DFT results

mBEEF predicts that GdSnN (P4/nmm) (remark: another spin order may be lower) has a total magnetic moment of 6.61 μB per formula unit. PBEsol gives VPd3Ni2Ge3 (Amm2) (remark: another spin order may be lower) a net magnetic moment of 1.35 μB/formula unit. r²SCAN+rVV10 gives TeI2 (Pnma) a net moment of 0.00 μB/formula unit. r2SCAN predicts that CsSr2Au3 (Cmcm) has a magnetic moment per formula unit of 0.00 μB. PBE+U predicts that magnesium chromite (Fd-3m) (remark: in its own antiferromagnetic order) has a total spin moment per formula unit of 0.00 μB. r²SCAN+rVV10 predicts that CdZnTeSe (R3m) has a magnetic moment per formula unit of 0.00 μB. r²SCAN+U gives NaFeGa4O8 (P2/m) a total spin moment of 0.00 μB/formula unit. r2SCAN predicts that BaHoAgTe3 (Cmcm) (remark: 4f moments left out) has a total magnetization per formula unit of 0.00 μB. optB86b-vdW predicts that indium sulfide (R3m) has a magnetic moment per formula unit of 0.00 μB. r2SCAN predicts that Sc3Al (P6_3/mmc) has a magnetic moment per formula unit of 1.63 μB. r²SCAN+rVV10 gives Bi11In20NbSe48 (P1) a total magnetic moment per formula unit of 0.00 μB. PBE predicts that FeF3 (Pm-3m) has a net magnetic moment of 0.00 μB/formula unit. r2SCAN predicts that VSnS4 (P21/c) (remark: another spin order may be lower) has a total spin moment of 1.47 μB per formula unit. r2SCAN gives Hf3Mn2Ir (P4/mmm) a magnetic moment of 0.65 μB per formula unit. r²SCAN+rVV10 gives La6NbO12 (R-3) a net magnetic moment of 1.00 μB per formula unit. r²SCAN+rVV10 predicts that Li8Zn2As2Se3 (R-3m) has a magnetic moment per formula unit of 0.00 μB. PBE predicts that ErS (F-43m) (remark: another spin order may be lower) has a magnetic moment of 2.37 μB per formula unit. r²SCAN+rVV10 gives In5Bi2Te (Cm) a total spin moment per formula unit of 0.00 μB. r2SCAN predicts that TmIrO4 (P2_1/c) (remark: 4f moments left out) has a magnetic moment of 0.00 μB/formula unit. r2SCAN gives Li2B (P-3m1) a net magnetic moment of 0.00 μB per formula unit. r2SCAN predicts that KReBr4Cl2 (C2/c) has a net magnetisation of 2.0 μB per formula unit. HSE06 predicts that BC (C2/m) has a magnetic moment of 0.00 μB/formula unit. r²SCAN+rVV10 predicts that Rb2CuPdCl6 (P2_1) has a total spin moment of 1.0 μB/formula unit. HSE06 predicts that Ti3Rh6Fe2Ir (C2/m) (remark: doubtful: the cell isn't fully relaxed; another spin order may be lower) has a magnetic moment of 9.25 μB per formula unit.